Calculated properties

r2SCAN and r2SCAN+rVV10 predicts that HfMo2O8 (P-31c) (remark: has imaginary modes) has a static permittivity of 11.3.
r2SCAN predicts that Sr4OF6 (P42/nmc) has a static permittivity of 6.8.